DFT results

crystal; space group; method; remark; result
Ta5As4; I4/m; PET-OMat-S (machine-learned potential); -; volume of the unit cell (Z = 2) 337.5 Å³
RuNiCo4; C2/m; SevenNet-l3i5 (machine-learned potential); -; unit cell volume (12 atoms) 144.2 Å³
Ca4GeTe5; I4; HISS+SOC; -; "volume of the unit cell 635.9 Å³; number of formula units Z 2"
InSe; I4/mcm; LAK; -; cell volume V (Z = 8) 497.5 Å³
Pb3SrTa2Se9; P-3m1; DFT (r2SCAN); -; cell volume (Z = 1) 476.7 Å³
Ba3WS6; Fm-3m; DFT (r2SCAN); -; "cell volume 1162 Å³; number of formula units Z 4; volume per atom 29.05 Å³"
Al4PAs3; I-42m; DFT (PBE); -; "cell volume V 366.1 Å³; number of formula units Z 2; volume per atom 22.88 Å³"
Cd2OSe; R-3m; revPBE; -; unit cell volume (hexagonal axes, 12 atoms) 225.8 Å³
AlWO4; C2/m; DFT (r2SCAN); -; conventional cell volume (24 atoms) 237.6 Å³
Ba3ZnSe4; R-3c; WC; -; "volume of the conventional unit cell (hexagonal axes, Z = 6) 1511 Å³; volume per atom 31.48 Å³"
Th5RuSb3; P63/mcm; r²SCAN+rVV10; -; "conventional cell volume (Z = 2) 502.6 Å³; volume per atom 27.92 Å³"
ScCoGa5; P4/mmm; DFT (PBE); -; unit cell volume (Z = 1) 114.1 Å³
PbPtO4; P2/m; MS-B86bl; -; "conventional cell volume 76.53 Å³; number of formula units Z 1"
Ge4Si3C; Pm; DFT-LDA; -; "conventional cell volume (Z = 1) 147.0 Å³; volume per atom 18.37 Å³"
Pb2Te3; C2/c; PET-OMAD-S (machine-learned potential); -; unit cell volume (Z = 4) 657.8 Å³
FeGa2Al; P4_2/mnm; DFT (r2SCAN); -; "cell volume V 246.9 Å³; number of atoms in the cell 16"
Ba2AlTaSe6; P4/mmm; DFT (PBE); -; "unit-cell volume 268.7 Å³; number of formula units Z 1; volume per atom 26.87 Å³"
RbTiCl3; P-6m2; r²SCAN+rVV10; -; "unit cell volume 247.7 Å³; number of formula units Z 2"
ordered CaSnSe1.5Te1.5; Cm; DFT (PBEsol); -; unit cell volume (20 atoms) 589.7 Å³
HfGeO4; Cmmm; MACE-MPA-0 (machine-learned potential); -; "unit-cell volume 134.3 Å³; number of formula units Z 2; volume per atom 11.20 Å³"
FeMnPtNi; P2/m; DFT (PBEsol); not the ground state; "unit cell volume (Z = 1) 48.80 Å³; volume per atom 12.20 Å³"
Sc3Cu2AgSe6; P-31m; DFT (PBEsol); -; volume of the unit cell (Z = 1) 231.7 Å³
Tl3VS4; I-43m; B3LYP; -; conventional cell volume (16 atoms) 484.5 Å³
BeGaPSe; R3m; HSE06+D3; -; "cell volume (hexagonal axes) 219.0 Å³; number of atoms in the cell 12"
CoIrGeSi3; R3m; HSE12+SOC; -; "unit cell volume (hexagonal axes) 254.4 Å³; number of formula units Z 3"
W; P6/mmm; hybrid DFT (HSE06); -; volume of the conventional unit cell (3 atoms) 48.63 Å³
LaY4ScO9; Cm; DFT (PBEsol); -; "unit cell volume 404.7 Å³; number of formula units Z 2"
half-Heusler TiPtGe; F-43m; DFT (PBEsol); -; "unit cell volume 207.3 Å³; number of formula units Z 4; volume per atom 17.28 Å³"
Pb2Zn2S3Se; P3m1; DFT (r2SCAN); -; "unit cell volume 216.0 Å³; number of formula units Z 1; volume per atom 27.00 Å³"
Sr3Ta4O12; Im-3; DFT (r2SCAN); -; unit cell volume (38 atoms) 510.0 Å³
LaAlF6; Fm-3m; hybrid DFT (HSE06); -; "unit cell volume (Z = 4) 566.6 Å³; volume per atom 17.71 Å³"
Ag2In5; C2/m; DFT (PBEsol); -; conventional cell volume (14 atoms) 314.0 Å³